Calculations on W$_{2}$IrRh$_{3}$Al$_{2}$ (Cmmm, No. 65) with PET-OMAD-S (machine-learned potential) yield a unit-cell volume (32 atoms) of 443.3 Å³. Calculations on NbWOs6 (P-3m1) with PBEsol yield a unit-cell volume of 232.3 Å³ and a number of atoms in the cell of 16. With MACE-MPA-0 (machine-learned potential), we obtain for Y$_{2}$Ni$_{3}$PCl (R3m, No. 160) (remark: doubtful: it relaxed to a cell whose proportions differ from the given one's by over 8%) a unit-cell volume (hexagonal axes, Z = 3) of 375.0 Å³ and a volume per atom of 17.86 Å³. Calculations on ordered FrZn$_{0.5}$Cd$_{0.5}$As (P-6m2, No. 187) with PET-MAD-S 1.6 (machine-learned potential) yield a unit-cell volume (6 atoms) of 206.1 Å³. Calculations on cubic perovskite calcium zirconate with r2SCAN yield a unit-cell volume (5 atoms) of 69.63 Å³. Calculations on HfZrMoN3 (P3m1) with PBE yield a unit-cell volume (12 atoms) of 137.5 Å³. With r²SCAN+rVV10, we obtain for HgZn$_{2}$Br$_{6}$ (C2/c, No. 15) a unit-cell volume (36 atoms) of 1066 Å³ and a volume per atom of 29.61 Å³. With PBE, we obtain for TaRuN$_{2}$ (P-6m2, No. 187) a unit-cell volume of 42.93 Å³ and a number of formula units Z of 1. With r²SCAN+rVV10, we obtain for Mn$_{2}$OSe (I-42d, No. 122) a unit-cell volume (16 atoms) of 275.8 Å³. Calculations on Zr$_{5}$In (P-62m, No. 189) with r2SCAN yield a unit-cell volume (Z = 1) of 138.1 Å³. Calculations on AgCuHgSnS4 (I-4) with r2SCAN yield a unit-cell volume of 366.8 Å³ and a number of formula units Z of 2. With SevenNet-l3i5 (machine-learned potential), we obtain for Mo4AlS8 (F-43m) a unit-cell volume of 946.0 Å³ and a number of atoms in the cell of 52. With HISS, we obtain for Ti2AuC (P63/mmc) a unit-cell volume of 108.8 Å³ and a number of atoms in the cell of 8. Calculations on Ta$_{2}$ZrSi$_{6}$ (C222, No. 21) with MACE-MPA-0 (machine-learned potential) yield a unit-cell volume (18 atoms) of 270.2 Å³. With r²SCAN+rVV10, we obtain for Ag2SeS (R-3m) a unit-cell volume (hexagonal axes) of 227.8 Å³ and a number of formula units Z of 3. With optB88-vdW, we obtain for HfAlSi (Fdd2) a unit-cell volume (24 atoms) of 422.1 Å³ and a volume per atom of 17.59 Å³. With r2SCAN, we obtain for Zr$_{5}$Ni$_{4}$Al (P4/m, No. 83) a unit-cell volume (10 atoms) of 169.9 Å³ and a volume per atom of 16.99 Å³. Calculations on CdGeAsSb (Cc, No. 9) with r2SCAN yield a unit-cell volume (Z = 4) of 452.7 Å³. With GAM, we obtain for In$_{4}$Al$_{2}$PSb$_{5}$ (P3m1, No. 156) a unit-cell volume of 406.1 Å³, a number of formula units Z of 1 and a volume per atom of 33.84 Å³. With r2SCAN, we obtain for Sc$_{15}$VRu$_{8}$OsPt$_{7}$ (R3m, No. 160) a unit-cell volume (hexagonal axes, 96 atoms) of 1590 Å³ and a volume per atom of 16.56 Å³. With BEEF-vdW, we obtain for YGa$_{2}$ (P6/mmm, No. 191) a unit-cell volume (Z = 1) of 63.55 Å³. Calculations on Co3Pt6Cu2Ni (C2/m) with MACE-MPA-0 (machine-learned potential) yield a unit-cell volume (Z = 2) of 331.7 Å³. With r2SCAN, we obtain for BaMnCr$_{2}$O$_{8}$ (C2/m, No. 12) a unit-cell volume of 361.4 Å³, a number of atoms in the cell of 24 and a volume per atom of 15.06 Å³. Calculations on L12 ThRh$_{3}$ with PBEsol yield a unit-cell volume of 67.44 Å³ and a number of formula units Z of 1. Calculations on Sr$_{3}$Y$_{2}$Si$_{3}$ (P2$_{1}$/c, No. 14) with r2SCAN yield a unit-cell volume of 1964 Å³ and a number of formula units Z of 8. Calculations on TiTaNiAu (P4mm, No. 99) with optB88-vdW yield a unit-cell volume (4 atoms) of 62.72 Å³. Calculations on MnIr$_{2}$Ni$_{6}$ (P-1, No. 2) with PBEsol (remark: not the ground state) yield a unit-cell volume of 102.7 Å³, a number of atoms in the cell of 9 and a volume per atom of 11.41 Å³. With MACE-MPA-0 (machine-learned potential), we obtain for CoFe$_{2}$Pt$_{4}$Ni$_{5}$ (Pmm2, No. 25) a unit-cell volume (Z = 1) of 155.1 Å³. With rev-vdW-DF2, we obtain for TiSnPtS4Se2 (Cm) a unit-cell volume of 377.9 Å³ and a number of atoms in the cell of 18. Calculations on tantalum diarsenide (TaAs$_{2}$) (C2/m, No. 12) with r2SCAN yield a unit-cell volume of 216.6 Å³ and a number of atoms in the cell of 12. Calculations on Cs$_{2}$NaGaF$_{6}$ (Fm-3m, No. 225) with r2SCAN yield a unit-cell volume of 653.2 Å³ and a number of formula units Z of 4. Calculations on Al$_{3}$P$_{2}$As (P-3m1, No. 164) with PET-OMAD-S (machine-learned potential) yield a unit-cell volume of 99.48 Å³, a number of atoms in the cell of 6 and a volume per atom of 16.58 Å³.